Simulation summary

formula & symmetry & case & method & Seebeck coefficient S at T = 600 K and doping concentration 1e+18 cm⁻³ [uV/K] & Seebeck coefficient S at T = 600 K and doping concentration 1e+19 cm⁻³ [uV/K] & Seebeck coefficient S at T = 600 K and doping concentration 1e+20 cm⁻³ [uV/K] & Seebeck coefficient S at T = 600 K and doping concentration 1e+21 cm⁻³ [uV/K] \\
\hline
orthorhombic SrY₂S₄ & No. 62 & holes & HSE06+SOC & 606 & 409 & 220 & 86 \\